First-principles data

When monoclinic WO<sub>3</sub> in P2<sub>1</sub>/c, monoclinic is calculated with PET-OMat-S (machine-learned potential) (remark: doubtful), the lowest zone-center optical phonon frequency (negative if imaginary) is -85.01 cm⁻¹.

We ran r²SCAN on Sr<sub>3</sub>Au<sub>2</sub>O<sub>4</sub> in P-42<sub>1</sub>c, tetragonal and found that its net magnetization is 0.00 Bohr magnetons per atom.